1. InYN2 (R3m): r2SCAN volume 15.3 Å³/atom
2. WSSe (P-6m2), P-6m2 configuration, 0% heteroatomic pairs: GFN1-xTB (tight binding) (remark: doubtful: it relaxed to a cell whose proportions differ from the given one's by over 8%) volume 17.9 Å³/atom